Computed values

1. Sc6MoO12 [R-3], Mg on Sc's site: r²SCAN with HSE06 band edges transition level above valence band (+2/+1) 0.82 eV, transition level below conduction band (+2/+1) 2.98 eV, transition level above valence band (+1/-1) 0.98 eV, transition level below conduction band (+1/-1) 2.82 eV